Computed values

Formula	Symmetry	observed	Method	Remark	Formation energy [eV per atom]
WC (tungsten carbide)	P4/nmm	WC (hexagonal, P-6m2): formation enthalpy = -9.1 kcal/mol	SCAN	doubtful: it includes the strain energy of another functional's geometry	0.37
InGa₂P₂As	Cm	-	PET-OMAD-S (machine-learned potential)	-	-0.30